First-principles data

We ran an independent-particle absorption spectrum (r²SCAN+rVV10, shifted to HSE06's gap) on Lu3H2O3F (P42mc) (gap: HSE06, wavelength: 589, thickness: 500) and found that its calculated height of the onset of absorption above the band gap is 0.60 eV, its spread of the onset of absorption between polarisations is 0.01 eV, its absorption coefficient at 589 nm is 0.00 per μm, its limiting solar efficiency of a film 500 nm thick is 0.0 %, its refractive index at 589 nm is 2.03 and its birefringence at 589 nm is 0.013.